When a 2D form of CNH$_6$F (space group R3m, rhombohedral) (1L) is calculated with PBE+D3(BJ), the cleaving energy is 0.3 J m-2.